Calculated properties

## Sr3SiO [Imma], holes
HSE06 + spin-orbit coupling results
max. power factor/τ (Seebeck magnitude ≥ 100 μV/K, T = 300 K): 7.4 ×10¹⁰ W/(m K² s)

## PdAu3Zn8 [P1]
r²SCAN results
ρ × λ (worst axis): 16.7 ×10⁻¹⁶ Ω m²

## Rb2BiMoO4(PO4) [Ibca], (011)-oriented surface, Rb-terminated, with BiO beneath
r²SCAN results
surface energy per unit area: 0.39 J/m2

## SrY2Zn6 [P6/mmm]
r²SCAN results
Drude plasma energy ħΩ_p: 4.48 eV
rms band velocity at the Fermi level: 4.51 ×10⁵ m/s
ρ·λ: 12.3 ×10⁻¹⁶ Ω m²
minimum plasma frequency: 3.86 eV
ω_p,max: 5.52 eV
product of bulk resistivity and mean free path (ρ_0λ) along the optimal axis: 8.44 ×10⁻¹⁶ Ω m²

## KTl3Co2Cl8 [P-3m1]
r²SCAN+U+rVV10 results
mean Bader atomic volume of potassium: 19.0 Å^3
mean Bader atomic volume of thallium: 35.8 Å^3
mean Bader atomic volume of cobalt: 12.5 Å^3
mean Bader atomic volume of chlorine: 32.9 Å^3

## K2Ti3Cl9 [P-1]
r²SCAN+U+rVV10 results
calculated band gap: 1.35 eV

## cubic Tl2SiF6
r²SCAN results
lowest optical phonon frequency at Γ (imaginary shown as negative): 48.00 cm-1

## Au2Al2SeS3 [P1]
DD-RSH-CAM results
calculated band gap: 1.92 eV